With r²SCAN, we obtain for Pd5Te7 (C2/m) a plasma energy ħω_p of 3.28 eV, an RMS Fermi velocity of 4.39 ×10⁵ m/s, a ρ·λ of 22.0 ×10⁻¹⁶ Ω m², a smallest principal plasma frequency of 2.76 eV, a highest plasma frequency ωp in any direction of 3.58 eV and a product of bulk resistivity and mean free path (ρ0λ) along the optimal axis of 19.4 ×10⁻¹⁶ Ω m².

Calculations on Te2Se (P-3m1, #164) with r2SCAN+rVV10 yield a plasma energy ħω_p of 4.34 eV, an RMS Fermi velocity of 7.86 ×10⁵ m/s, a ρ·λ of 23.4 ×10⁻¹⁶ Ω m², a smallest principal plasma frequency of 4.30 eV, a highest plasma frequency ωp in any direction of 4.43 eV and a product of bulk resistivity and mean free path (ρ0λ) along the optimal axis of 20.0 ×10⁻¹⁶ Ω m².

With r²SCAN, we obtain for Ga4CuPd3La2 (P-4m2, #115) a plasma energy ħω_p of 4.47 eV, an RMS Fermi velocity of 4.78 ×10⁵ m/s, a ρ·λ of 12.4 ×10⁻¹⁶ Ω m², a smallest principal plasma frequency of 3.31 eV, a highest plasma frequency ωp in any direction of 4.94 eV and a product of bulk resistivity and mean free path (ρ0λ) along the optimal axis of 9.94 ×10⁻¹⁶ Ω m².

Calculations on Ga2Pd3Ni (Ibam, #72) with r²SCAN yield a plasma energy ħω_p of 5.39 eV, an RMS Fermi velocity of 5.99 ×10⁵ m/s, a ρ·λ of 10.6 ×10⁻¹⁶ Ω m², a smallest principal plasma frequency of 5.27 eV, a highest plasma frequency ωp in any direction of 5.50 eV and a product of bulk resistivity and mean free path (ρ0λ) along the optimal axis of 10.4 ×10⁻¹⁶ Ω m².

With r²SCAN, we obtain for Ru2MnTa (P4/mmm, #123) a plasma energy ħω_p of 4.17 eV, an RMS Fermi velocity of 4.92 ×10⁵ m/s, a ρ·λ of 16.1 ×10⁻¹⁶ Ω m², a smallest principal plasma frequency of 4.12 eV, a highest plasma frequency ωp in any direction of 4.26 eV and a product of bulk resistivity and mean free path (ρ0λ) along the optimal axis of 15.6 ×10⁻¹⁶ Ω m².

With r²SCAN, we obtain for MnB4 (Immm) a plasma energy ħω_p of 2.66 eV, an RMS Fermi velocity of 5.97 ×10⁵ m/s, a ρ·λ of 43.3 ×10⁻¹⁶ Ω m², a smallest principal plasma frequency of 1.57 eV, a highest plasma frequency ωp in any direction of 3.23 eV and a product of bulk resistivity and mean free path (ρ0λ) along the optimal axis of 30.2 ×10⁻¹⁶ Ω m².

With r²SCAN, we obtain for Pt2LaCa (Amm2, #38) a plasma energy ħω_p of 4.05 eV, an RMS Fermi velocity of 5.62 ×10⁵ m/s, a ρ·λ of 17.8 ×10⁻¹⁶ Ω m², a smallest principal plasma frequency of 3.67 eV, a highest plasma frequency ωp in any direction of 4.27 eV and a product of bulk resistivity and mean free path (ρ0λ) along the optimal axis of 16.0 ×10⁻¹⁶ Ω m².

Calculations on VMn5Ga2 (I4/mmm) with r²SCAN yield a plasma energy ħω_p of 3.44 eV, an RMS Fermi velocity of 3.64 ×10⁵ m/s, a ρ·λ of 18.2 ×10⁻¹⁶ Ω m², a smallest principal plasma frequency of 2.91 eV, a highest plasma frequency ωp in any direction of 3.67 eV and a product of bulk resistivity and mean free path (ρ0λ) along the optimal axis of 17.4 ×10⁻¹⁶ Ω m².

With r²SCAN, we obtain for Cu5Au4 (I4/mmm) a plasma energy ħω_p of 7.13 eV, an RMS Fermi velocity of 9.80 ×10⁵ m/s, a ρ·λ of 10.1 ×10⁻¹⁶ Ω m², a smallest principal plasma frequency of 6.97 eV, a highest plasma frequency ωp in any direction of 7.44 eV and a product of bulk resistivity and mean free path (ρ0λ) along the optimal axis of 9.28 ×10⁻¹⁶ Ω m².

With r²SCAN, we obtain for PtRh5Ni2 (I4/mmm, #139) a plasma energy ħω_p of 6.83 eV, an RMS Fermi velocity of 5.03 ×10⁵ m/s, a ρ·λ of 5.64 ×10⁻¹⁶ Ω m², a smallest principal plasma frequency of 6.77 eV, a highest plasma frequency ωp in any direction of 6.96 eV and a product of bulk resistivity and mean free path (ρ0λ) along the optimal axis of 5.49 ×10⁻¹⁶ Ω m².

Calculations on Ga2AgMgCa (I-4m2, #119) with r²SCAN yield a plasma energy ħω_p of 5.98 eV, an RMS Fermi velocity of 7.65 ×10⁵ m/s, a ρ·λ of 10.9 ×10⁻¹⁶ Ω m², a smallest principal plasma frequency of 5.42 eV, a highest plasma frequency ωp in any direction of 6.24 eV and a product of bulk resistivity and mean free path (ρ0λ) along the optimal axis of 9.99 ×10⁻¹⁶ Ω m².

Calculations on CsCl-type CdSm (Pm-3m, #221) with r²SCAN yield a plasma energy ħω_p of 3.94 eV, an RMS Fermi velocity of 4.16 ×10⁵ m/s, a ρ·λ of 14.6 ×10⁻¹⁶ Ω m² and a transport spin polarization Pt of -24 %.